Calculated properties

At the r2SCAN level, SiO2 (space group C2/m) shows a unit cell volume (Z = 24) of 1341 Å³.

At the PBEsol level, rutile SnO2 shows a volume of the conventional unit cell of 73.29 Å³ and a number of atoms in the cell of 6.

According to r2SCAN, Cs3Sc8S12 (space group P2/m, #10) has a cell volume (23 atoms) of 548.6 Å³.

According to HSEsol, Zr2Mo2CN (space group P2/m) has a volume of the unit cell of 82.77 Å³, a number of formula units Z of 1 and a volume per atom of 13.80 Å³.

At the r²SCAN+rVV10 level, Sr2TeI2 (space group R-3m) shows a cell volume (hexagonal axes, 15 atoms) of 632.1 Å³.

At the LDA level, MoCu3Se4 (space group P-43m, #215) shows a conventional cell volume (8 atoms) of 163.6 Å³ and a volume per atom of 20.44 Å³.

According to PBEsol, RbKAuAs (space group P21/m, #11) has a unit cell volume (Z = 2) of 242.3 Å³ and a volume per atom of 30.28 Å³.

At the r²SCAN+rVV10 level, CsTbZnS3 (space group Cmcm) shows a unit-cell volume (24 atoms) of 643.9 Å³.